Calculated properties

Y5Pt4AuSnSb4 (I-4); r2SCAN; volume of the conventional unit cell: 723.3 Å³; number of formula units Z: 2
SrH4O2BrCl (Cm); PBEsol; volume of the conventional unit cell (Z = 2): 328.0 Å³
Cs3Ag3P2 (R-3m, #166); PET-OMat-S+D3(BJ) (machine-learned potential); volume of the conventional unit cell (hexagonal axes, 24 atoms): 747.5 Å³
MgIrZn2O6 (R3); PBEsol; volume of the conventional unit cell (hexagonal axes, 30 atoms): 313.7 Å³
L12 Pt3Ge; PBEsol; volume of the conventional unit cell: 60.00 Å³; number of atoms in the cell: 4
Li4V(BO3)2 (Pnnm, #58); r²SCAN+U; volume of the conventional unit cell: 235.0 Å³; number of formula units Z: 2
Co2GeSi (P21, #4); PET-OMat-S (machine-learned potential); volume of the conventional unit cell: 93.35 Å³; number of formula units Z: 2; volume per atom: 11.67 Å³
WCuAl (P3112, #151); HISS+SOC; volume of the conventional unit cell (Z = 3): 128.6 Å³
CeNiIn2 (Cmcm, #63); r2SCAN; volume of the conventional unit cell (Z = 4): 351.7 Å³; volume per atom: 21.98 Å³
Ba2In2P2O (I4/mmm); BLYP; volume of the conventional unit cell (Z = 2): 400.3 Å³; volume per atom: 28.59 Å³
AuIn3P2Te2 (P-4m2, #115); LDA; volume of the conventional unit cell (Z = 1): 227.6 Å³
Zn3AlCrN4 (P1); r2SCAN; volume of the conventional unit cell: 835.2 Å³; number of formula units Z: 8
Mg2CdZnTe4 (Pmm2); PET-OMAD-S (machine-learned potential); volume of the conventional unit cell: 257.2 Å³; number of formula units Z: 1; volume per atom: 32.14 Å³
La4Gd2Pb2C (I4/mmm, #139); r²SCAN+rVV10; volume of the conventional unit cell (18 atoms): 513.9 Å³
FeRh7 (Fm-3m); r2SCAN; volume of the conventional unit cell: 435.5 Å³; number of atoms in the cell: 32
PtI3Cl (P-1, #2); r²SCAN+rVV10; volume of the conventional unit cell: 319.4 Å³; number of formula units Z: 2
K2MnCr2Se6 (C2/m, #12); r²SCAN+rVV10; volume of the conventional unit cell: 538.1 Å³; number of atoms in the cell: 22
LuPtGe3 (I4mm, #107); PET-OMat-S (machine-learned potential); volume of the conventional unit cell (Z = 2): 195.5 Å³
LaCu2Al (R-3m, #166); r2SCAN; volume of the conventional unit cell (hexagonal axes): 238.1 Å³; number of formula units Z: 3; volume per atom: 19.84 Å³
Sc3Te (Cmcm, #63); PBEsol; volume of the conventional unit cell: 365.5 Å³; number of formula units Z: 4
Sr2Co3Ag4 (Fmmm, #69); PBEsol (remark: not the ground state); volume of the conventional unit cell (Z = 4): 647.2 Å³; volume per atom: 17.98 Å³
Y2C (P-3m1); r2SCAN; volume of the conventional unit cell: 70.41 Å³; number of atoms in the cell: 3
B2 NiAl; PBE; volume of the conventional unit cell: 24.34 Å³; number of formula units Z: 1
Co2PdNiGe4 (Pm, #6); PET-OMat-S (machine-learned potential); volume of the conventional unit cell: 113.4 Å³; number of formula units Z: 1